compound, symmetry, functional, result
Mn5Pt, "Cmmm, #65", PET-OMat-S (machine-learned potential), unit cell volume (Z = 2) 154.2 Å³
SnSbO2I, "I4mm, #107", revTPSS, unit cell volume 204.1 Å³; number of atoms in the cell 10